Computed values

Within DFT-PBEsol, Pd3In [#221] is found to have a lowest zone-center optical phonon frequency (negative if imaginary) of 125.2 1/cm, an electron-phonon coupling constant λ of 0.251 and an electron mean free path at 300 K of 11.48 nm.

ordered Ta0.5Nb0.5Mn [#123] was studied in DFT-PBEsol, where its lowest zone-center optical phonon frequency (negative if imaginary) equals 110.5 1/cm.

InNi2Si2 [#139] was studied in DFT-PBEsol, where its lowest zone-center optical phonon frequency (negative if imaginary) equals 85.97 1/cm.

ordered Cd0.6Hg0.4Se0.2Te0.8 [#160] was studied in PET-OMat-S (machine-learned potential), where its lowest zone-center optical phonon frequency (negative if imaginary) equals 17.91 1/cm, its average lattice thermal conductivity at 300 K equals 1.359 W m⁻¹ K⁻¹, its κL perpendicular to c at 300 K equals 1.434 W m⁻¹ K⁻¹ and its directionally averaged lattice thermal conductivity at 300 K without isotope scattering equals 1.365 W m⁻¹ K⁻¹.

Within DFT (r2SCAN), Li2TlSbO4 [I-42m] is found to have a lowest zone-center optical phonon frequency (negative if imaginary) of 74.59 1/cm, a one-third of the trace of the high-frequency dielectric tensor of 4.266, a static refractive index n(0) averaged over directions of 2.065 and a signed birefringence (nε − nω) of -0.043.

BaZrAs2O8 [#164] was studied in SevenNet-l3i5 (machine-learned potential), where its lowest zone-center optical phonon frequency (negative if imaginary) equals -49.29 1/cm.

ordered VW0.5Mo0.5 [#225] (3 GPa) was studied in SG4, where its lowest zone-center optical phonon frequency (negative if imaginary) equals 199.8 1/cm.

Within rev-vdW-DF2, 2H-WTe2 [P63/mmc] (+2% uniaxial strain along [0001]) is found to have a lowest zone-center optical phonon frequency (negative if imaginary) of 19.56 1/cm, an average lattice thermal conductivity at 300 K of 15.42 W m⁻¹ K⁻¹, a κL perpendicular to c at 300 K of 22.45 W m⁻¹ K⁻¹, a κL along the c axis at 300 K of 1.373 W m⁻¹ K⁻¹ and a directionally averaged lattice thermal conductivity at 300 K without isotope scattering of 15.87 W m⁻¹ K⁻¹.

Mg2Al2S3Te2 [P-3m1] (at 4.5 GPa) was studied in HSE06+D3, where its lowest zone-center optical phonon frequency (negative if imaginary) equals 40.22 1/cm.

Within EAM (force field), Ni2Al [#36] (5 GPa) is found to have a lowest zone-center optical phonon frequency (negative if imaginary) of 74.77 1/cm.

Nb4Mn4Ni4Zn3Ga [#215] was studied in MACE-MPA-0 (machine-learned potential), where its lowest zone-center optical phonon frequency (negative if imaginary) equals 63.69 1/cm.

Within DFT-PBEsol, ordered Hf1.5Zr0.5NS [#156] is found to have a lowest zone-center optical phonon frequency (negative if imaginary) of 81.41 1/cm, a phonon resistivity ρph perpendicular to c at T = 300 K of 18.99 μΩ-cm, a phonon contribution to the c-axis resistivity at 300 K of 44.89 μΩ-cm, an electron-phonon coupling constant λ of 0.594 and an electron mean free path at 300 K of 5.134 nm.